Computed values

Li₅PSe₄Cl₂ [Amm2] was studied in DFT-r2SCAN, where its calculated least direct gap equals 2.10 eV.
BeGeF₄ [P1̄] was studied in r²SCAN+rVV10, where its calculated least direct gap equals 5.78 eV.